DFT results

Crystal  Symmetry  System  Functional  Remark  Result
orthorhombic RuNiFeNb  Pmmm  -  r2SCAN  -  N(E_F) 0.50 per eV per atom
orthorhombic ordered Sn₀.₅Ge₀.₅O₂  Cmmm  tin self-interstitial (Snᵢ)  r2SCAN with HSE06 band edges  further charges may be stable  transition level (2+/4+) above E_v 2.52 eV; transition level (2+/4+) below E_c 0.45 eV; double donor level (+/2+) above E_v 2.89 eV; double donor level (+/2+) below E_c 0.08 eV; donor level (0/+) above E_v 2.95 eV; donor level (0/+) below E_c 0.02 eV
triclinic PuCuAg₂Cl₈  P-1  -  r2SCAN+rVV10  -  magnetic moment per atom 0.0 Bohr magnetons per atom
tetragonal NiSr₂SbO₆  I4/m  -  r2SCAN+U  -  298 K rms displacement ⟨u_c²⟩^(1/2) of strontium atoms 0.082 Å; root-mean-square displacement of strontium perpendicular to the c axis at 298 K 0.078 Å; 298 K rms displacement ⟨u_c²⟩^(1/2) of nickel atoms 0.071 Å; root-mean-square displacement of nickel perpendicular to the c axis at 298 K 0.053 Å; 298 K rms displacement ⟨u_c²⟩^(1/2) of antimony atoms 0.052 Å; root-mean-square displacement of antimony perpendicular to the c axis at 298 K 0.054 Å